Simulation summary

r²SCAN+rVV10 predicts that K2MnSe2 (Ibam) (at 300 K) has a κ_ph of 1.4 W/(m·K), an isotopically pure lattice thermal conductivity of 1.4 W/(m·K), a lattice contribution to the thermal conductivity with 100 nm grains of 1.1 W/(m·K), a thermal diffusivity α (lattice only) of 1.0 mm²/s, a C_V of 1.36 MJ/(m³ K) and a heat-capacity-weighted mean anharmonic linewidth relative to frequency (%) of 2.9.
r²SCAN+U+rVV10 gives triclinic AgCoF6 (P-1) (at 300 kelvin) a 50% quantile of the κ_L-weighted phonon frequency distribution of 54 cm-1 and a 90% quantile of the κ_L-weighted phonon frequency distribution of 156 cm-1.